ZnPtF₆ (zinc platinum fluoride) (space group R3̄), holes
functional: r2SCAN+SOC
remark: The holes are so heavy that they may hop rather than move in bands, which the calculation assumes
600 K Seebeck coefficient when doped to 1e+18 carriers per cubic centimeter: 859 μV K⁻¹
600 K Seebeck coefficient when doped to 1e+19 carriers per cubic centimeter: 660 μV K⁻¹
600 K Seebeck coefficient when doped to 1e+20 carriers per cubic centimeter: 462 μV K⁻¹
600 K Seebeck coefficient when doped to 1e+21 carriers per cubic centimeter: 260 μV K⁻¹

huntite-type GdFe₃(BO₃)₄
functional: RPBE
computed band gap: 1.09 eV